Calculated properties

MoFeSn in #194 by DFT-PBE → total spin moment 0.00 μB/formula unit